{"compound": "Zr3NiIrPdAl3", "space_group": "No. 174", "system": "193Ir nuclear gamma resonance (NGR) spectrum", "method": "r²SCAN", "δIS (Ir, rel. to Ir metal) [mm/s]": 2.05}
{"compound": "Y4MgIr", "space_group": "No. 216", "system": "193Ir nuclear gamma resonance (NGR) spectrum", "method": "r²SCAN", "δIS (Ir, rel. to Ir metal) [mm/s]": 2.64}
{"compound": "IrGa2Al6", "space_group": "No. 189", "system": "193Ir nuclear gamma resonance (NGR) spectrum", "method": "r²SCAN", "δIS (Ir, rel. to Ir metal) [mm/s]": 1.01}
{"compound": "RhIrSb6", "space_group": "No. 12", "system": "193Ir nuclear gamma resonance (NGR) spectrum", "method": "r2SCAN+rVV10", "δIS (Ir, rel. to Ir metal) [mm/s]": -0.38}
{"compound": "Sr2IrGe", "space_group": "No. 38", "system": "193Ir nuclear gamma resonance (NGR) spectrum", "method": "r²SCAN", "δIS (Ir, rel. to Ir metal) [mm/s]": 1.11}
{"compound": "Ca2IrGe2", "space_group": "No. 127", "system": "193Ir nuclear gamma resonance (NGR) spectrum", "method": "r²SCAN", "δIS (Ir, rel. to Ir metal) [mm/s]": -0.24}
{"compound": "DyIrSi", "space_group": "No. 62", "system": "193Ir nuclear gamma resonance (NGR) spectrum", "method": "r²SCAN", "δIS (Ir, rel. to Ir metal) [mm/s]": 0.41}